DFT results

At the DFT-r2SCAN level, Mg4Ir2InGe [P-6m2] shows an Ir 5d partial density of states at the Fermi level per eV per Ir atom of 0.67, an In 5s partial density of states at the Fermi level per eV per In atom of 0.068, an In 5p partial density of states at the Fermi level per eV per In atom of 0.87, a Ge 4s partial density of states at the Fermi level per eV per Ge atom of 0.057 and a Ge 4p partial density of states at the Fermi level per eV per Ge atom of 0.75.